DFT results

LDA run on CoFe [R-3m] (remark: doubtful) finished: unit cell volume (hexagonal axes, 6 atoms) = 57.54 Å³
PBEsol run on Au₃Cu [Pm3̄m] finished: unit cell volume (Z = 1) = 62.71 Å³
WC run on ordered Cd₀.₅Zn₀.₅SnO₃ [R3] finished: unit cell volume (hexagonal axes, 30 atoms) = 368.4 Å³
r2SCAN run on CsInTlBi [R3m] finished: unit cell volume (hexagonal axes) = 501.1 Å³, number of formula units Z = 3
r2SCAN run on V₃P [Pm3̄n] finished: unit cell volume (Z = 2) = 97.30 Å³, volume per atom = 12.16 Å³
PET-OMat-S (machine-learned potential) run on TiNbV2N4 [P4/mmm] finished: unit cell volume = 77.43 Å³, number of atoms in the cell = 8
PET-OMat-S (machine-learned potential) run on Y₂MnCuSi₄ [Amm2] finished: unit cell volume = 272.4 Å³, number of atoms in the cell = 16
r2SCAN+rVV10 run on Cs₃SeS₂ [P6̄2m] finished: unit cell volume = 481.3 Å³, number of formula units Z = 2, volume per atom = 40.11 Å³
r2SCAN run on BeCu₂Br₄ [I4̄2m] finished: unit cell volume (Z = 2) = 333.4 Å³
PET-OMat-S (machine-learned potential) run on PtPd₃Si₂Ge₂ [Cmc2₁] finished: unit cell volume = 509.5 Å³, number of formula units Z = 4, volume per atom = 15.92 Å³
PBEsol run on Pd₂AgCu₂In [P3m1] finished: unit cell volume (Z = 1) = 89.22 Å³, volume per atom = 14.87 Å³
GAM run on Ti₃TaIn₂C₂ [P3m1] finished: unit cell volume (8 atoms) = 121.0 Å³